r2SCAN and r2SCAN+rVV10 gives monoclinic S2 Si1 Sr2 Te2 in No. 11 a static dielectric constant of 12.